Computed values

When 74.2SiO₂–20.8Al₂O₃–5Li₂O glass (mol%) is calculated with r2SCAN+rVV10 (remark: a learned potential made the glass), the ρ is 2.447 g cm⁻³, the Young's modulus of elasticity is 83.353 GPa, the mean cationic coordination number ⟨CN⟩ is 4.089, the mean nearest-neighbour bond distance is 1.707 Å and the energy of formation from the elements is -2.990 eV atom⁻¹.